Q: What does r2SCAN+U give for BaPrMn2O5 (space group P4/mmm)?
A: The plasma energy ħω_p is 2.64 eV, the RMS Fermi velocity is 6.64 ×10⁵ m/s, the product of resistivity and mean free path is 46.8 ×10⁻¹⁶ Ω m², the smallest principal plasma frequency is 0.03 eV, the largest principal plasma frequency is 3.23 eV and the ρλ along the most favorable axis is 31.2 ×10⁻¹⁶ Ω m².